We ran r2SCAN+rVV10 on Ba2BePuS5 [Cmc21] and found that its cell volume is 909.7 Å³ and its number of atoms in the cell is 36.
When Pd$_3$AuSb$_6$Te$_2$ [R$\bar{3}$] is calculated with r2SCAN, the cell volume (hexagonal axes) is 864.7 Å³ and the number of atoms in the cell is 36.
We ran HSE06 on ordered ZrSi$_{0.5}$Ge$_{0.5}$O$_4$ [I$\bar{4}$m2] and found that its cell volume (24 atoms) is 271.4 Å³.
We ran r2SCAN on Co3SnN [Pm-3m] and found that its cell volume is 56.90 Å³ and its number of atoms in the cell is 5.
When AuSn$_2$Te [R3m] is calculated with r2SCAN+rVV10, the cell volume (hexagonal axes) is 315.1 Å³ and the number of atoms in the cell is 12.
We ran r2SCAN+rVV10 on La$_{32}$RuBi$_{15}$Sb$_{15}$Te [Pm$\bar{3}$m] and found that its cell volume (64 atoms) is 2255 Å³ and its volume per atom is 35.24 Å³.
We ran r2SCAN on GeBiO$_2$I [I4mm] and found that its cell volume (10 atoms) is 207.1 Å³ and its volume per atom is 20.71 Å³.
We ran r2SCAN on Y$_2$O$_2$Se [P$\bar{3}$m1] and found that its cell volume is 86.56 Å³, its number of atoms in the cell is 5 and its volume per atom is 17.31 Å³.
We ran HSE06 on Cs2WO4 [Pnma] and found that its cell volume (28 atoms) is 686.0 Å³.
We ran r2SCAN+U on Tl$_2$VO$_3$ [Pm] and found that its cell volume (Z = 2) is 232.7 Å³.
We ran r2SCAN+rVV10 on NiThI [P-3m1] and found that its cell volume is 169.7 Å³, its number of formula units Z is 2 and its volume per atom is 28.29 Å³.
When HfSe [I4$_1$md] is calculated with LDA, the cell volume is 149.1 Å³ and the number of atoms in the cell is 8.
We ran r2SCAN+SOC on PdAu$_2$Sn$_4$ [R$\bar{3}$m] and found that its cell volume (hexagonal axes, 21 atoms) is 480.0 Å³.
We ran PBEsol on Mg4AsBr5 [P-62m] and found that its cell volume (10 atoms) is 286.7 Å³.
We ran HSEsol on Zn2Pt2SnO8 [Pnnm] and found that its cell volume (26 atoms) is 285.2 Å³.
We ran HSE06 on Ba$_2$Zn$_3$As$_2$O$_2$ [I4/mmm] and found that its cell volume is 347.4 Å³, its number of formula units Z is 2 and its volume per atom is 19.30 Å³.
We ran PET-OMat-S (machine-learned potential) on cubic ScPb$_2$TaO$_6$ and found that its cell volume is 551.7 Å³ and its number of atoms in the cell is 40.
When Ga$_3$AlAs$_4$ [P$\bar{4}$m2] is calculated with PET-OMat-S (machine-learned potential), the cell volume is 190.0 Å³, the number of formula units Z is 1 and the volume per atom is 23.75 Å³.
We ran PBEsol on LuGe$_2$ [Cmmm] and found that its cell volume is 231.0 Å³ and its number of atoms in the cell is 12.
We ran PBEsol on CsLiZn2P2 [P-3m1] and found that its cell volume is 122.6 Å³ and its number of formula units Z is 1.
We ran r2SCAN+D3(BJ) on Mg2SiS4 [Fd-3m] and found that its cell volume is 1034 Å³ and its number of atoms in the cell is 56.
We ran r2SCAN on Bi2FeO6 [P321] and found that its cell volume (Z = 3) is 349.9 Å³.
When Pb$_3$SrO$_4$ [Cmmm] is calculated with HSE06, the cell volume is 281.2 Å³ and the number of formula units Z is 2.
When YSc$_3$O$_6$ [R3] is calculated with PBEsol, the cell volume (hexagonal axes) is 375.7 Å³ and the number of formula units Z is 3.
When YVS4 [I41/a] is calculated with PET-OMAD-S (machine-learned potential), the cell volume is 499.8 Å³, the number of atoms in the cell is 24 and the volume per atom is 20.82 Å³.
When CsRb3HFBr2 [Pm] is calculated with PBEsol, the cell volume is 261.9 Å³ and the number of formula units Z is 1.
When Ti$_4$SnTe$_8$ [R$\bar{3}$m] is calculated with r2SCAN+rVV10, the cell volume (hexagonal axes, Z = 3) is 1148 Å³.
We ran PBEsol on Ag$_6$BiSbS$_4$Se$_4$ [P1] and found that its cell volume is 403.9 Å³ and its number of atoms in the cell is 16.
When Zr2NbMo2C5 [I4/mmm] is calculated with PBE, the cell volume (20 atoms) is 231.4 Å³.
We ran PBEsol on TaSi$_2$C$_3$ [P3m1] and found that its cell volume (Z = 2) is 138.4 Å³.
When Ta$_2$Mo$_4$CrWN$_4$ [I4mm] is calculated with HSE06, the cell volume (24 atoms) is 286.0 Å³ and the volume per atom is 11.92 Å³.
When CsSnF$_3$ [R3c] is calculated with LAK, the cell volume (hexagonal axes) is 677.9 Å³ and the number of atoms in the cell is 30.